Computed values

Li$_2$SiN$_2$ (I4/mmm) by DFT-PBEsol => electron effective mass 0.34 electron masses
WS$_2$ (R3m) by DFT-r2SCAN => electron effective mass 0.52 electron masses